Computed values

## NbMoTi2O8 [C222, No. 21]
r2SCAN meta-GGA results
remark: doubtful: the average over energy may be far from the value at the Fermi level itself, and can even change the other way
density of states within about 0.4 eV of the Fermi level: 0.229 states/eV per atom

## Sc2ZrNiCu2Al3 [Amm2, No. 38], neutral Sc-on-Cu antisite, simulation box of 36 atoms
DFT-LDA results
density of states within about 0.4 eV of the Fermi level: 0.726 states/eV per atom

## Sn3Cd4S3Se4 [R3m, No. 160]
r2SCAN meta-GGA results
density of states within about 0.4 eV of the Fermi level: 0.068 states/eV per atom

## LaY4Cu5 [P4/mmm, No. 123]
r2SCAN meta-GGA results
density of states within about 0.4 eV of the Fermi level: 0.692 states/eV per atom

## Sc5GaAs6 [P4/mmm, No. 123]
rev-vdW-DF2 results
density of states within about 0.4 eV of the Fermi level: 0.246 states/eV per atom

## SrIn5 [P6/mmm, No. 191], neutral interstitial O, simulation box of 36 atoms
BEEF-vdW results
remark: doubtful
density of states within about 0.4 eV of the Fermi level: 0.497 states/eV per atom

## HfZrSn [P31m], Ti substituting for Hf, 1 in 9
rev-vdW-DF2 results
density of states within about 0.4 eV of the Fermi level: 0.654 states/eV per atom

## CuGa2Te4 [C2]
r2SCAN meta-GGA results
density of states within about 0.4 eV of the Fermi level: 0.525 states/eV per atom
energy relative to the I-42m order: 0.136 meV/atom

## ScCu2Zn10 [P-1, No. 2], neutral missing Cu atom, simulation box of 26 atoms
HISS results
density of states within about 0.4 eV of the Fermi level: 0.299 states/eV per atom

## RhNiMg2 [P4/mmm]
OFR2 results
density of states within about 0.4 eV of the Fermi level: 0.486 states/eV per atom

## Ta4Nb7 [P-1]
r2SCAN meta-GGA results
density of states within about 0.4 eV of the Fermi level: 1.358 states/eV per atom

## Sc2Al [P63/mmc], Ga substituting for Al, 1 in 12
r2SCAN meta-GGA results
density of states within about 0.4 eV of the Fermi level: 1.016 states/eV per atom

## Fe3B [I-42m], -3.6% biaxial strain in the (100) plane
DFT (PBEsol) results
density of states within about 0.4 eV of the Fermi level: 0.973 states/eV per atom
spin polarisation near the Fermi level: 5.77 %
largest spin moment on one atom: 1.689 μB
energy relative to the unstrained cell: 30.37 meV/atom
mean in-plane stress, positive in tension: -15.21 GPa

## Y3InO [P63/mmc, No. 194]
r²SCAN+rVV10 results
density of states within about 0.4 eV of the Fermi level: 0.805 states/eV per atom

## Ge3Si2C [P3m1, No. 156]
DFT (PBEsol) results
density of states within about 0.4 eV of the Fermi level: 0.158 states/eV per atom

## LiCu3 [Pm-3m]
r2SCAN meta-GGA results
density of states within about 0.4 eV of the Fermi level: 0.287 states/eV per atom

## ordered Cd0.75Hg0.25SnS [Cm, No. 8]
vdW-DF-cx results
density of states within about 0.4 eV of the Fermi level: 0.231 states/eV per atom

## Mo3W3Sn2 [R-3]
r2SCAN meta-GGA results
density of states within about 0.4 eV of the Fermi level: 0.523 states/eV per atom

## Au4AgCu2Sn5 [P3m1, No. 156], neutral missing Au atom (site 2 of 4), simulation box of 36 atoms
optPBE-vdW results
density of states within about 0.4 eV of the Fermi level: 0.400 states/eV per atom

## MgSc2B6 [P6/mmm]
HSE06 hybrid DFT results
density of states within about 0.4 eV of the Fermi level: 0.146 states/eV per atom
shear modulus (Hill average): 191.4 GPa
Young's modulus (Hill average): 427.4 GPa
elastic constant C11: 517.7 GPa
elastic constant C12: 55.77 GPa
elastic constant C13: 34.42 GPa

## Y3Pt2Au3 [P31m]
r²SCAN+SOC results
density of states within about 0.4 eV of the Fermi level: 0.532 states/eV per atom

## CaY2Au2AgIn3 [Amm2, No. 38]
BEEF-vdW results
density of states within about 0.4 eV of the Fermi level: 0.486 states/eV per atom

## Sc3O [R-3c], Lu substituting for Sc, 1 in 24
DFT (PBEsol) results
density of states within about 0.4 eV of the Fermi level: 1.095 states/eV per atom

## TaNbN2 [P321]
rMS-RPBEl results
density of states within about 0.4 eV of the Fermi level: 0.127 states/eV per atom

## SnW2Se8 [P-3m1]
DFT-LDA results
density of states within about 0.4 eV of the Fermi level: 0.593 states/eV per atom

## Cu4Sn3Bi [Pmm2, No. 25]
DFT (PBEsol) results
density of states within about 0.4 eV of the Fermi level: 0.369 states/eV per atom

## TiMoSi [P31m, No. 157], Hf substitutional on Ti, 1-in-9 replacement
r2SCAN meta-GGA results
density of states within about 0.4 eV of the Fermi level: 0.788 states/eV per atom

## TaNb6WC4 [P3m1, No. 156], under biaxial strain of +0.5% in the (0001) plane
DFT (PBEsol) results
density of states within about 0.4 eV of the Fermi level: 0.453 states/eV per atom
energy relative to the unstrained cell: 1.183 meV/atom
mean in-plane stress, positive in tension: 2.577 GPa

## CaGeIn4Se8 [R3m, No. 160]
TM results
density of states within about 0.4 eV of the Fermi level: 0.138 states/eV per atom

## LaNiAl [P21/c, No. 14], Sn substitutional on Al, 1-in-8 replacement
MS-B86bl results
density of states within about 0.4 eV of the Fermi level: 0.583 states/eV per atom

## CrFeIr2 [P2/m, No. 10], periodic 2/2 multilayer
TM results
remark: doubtful
density of states within about 0.4 eV of the Fermi level: 0.935 states/eV per atom
spin polarisation near the Fermi level: 7.05 %
largest spin moment on one atom: 1.870 μB

## MnCr [P4/nmm, No. 129], periodic 4/4 multilayer
DFT (PBEsol) results
density of states within about 0.4 eV of the Fermi level: 1.232 states/eV per atom